According to r²SCAN+rVV10, C<sub>6</sub>H<sub>7</sub>BrClN (P-1) has a calculated bandgap energy of 3.98 eV.
According to r²SCAN+rVV10, the monolayer PbI<sub>2</sub>/In(101) interface has an unrelaxed separation energy per unit area of 0.247 J/m2, an interlayer distance of 3.57 Å, a work function Φ of the contact of 3.947 eV and a vacuum-level shift ΔE<sub>vac</sub> upon sheet adsorption of -0.060 eV.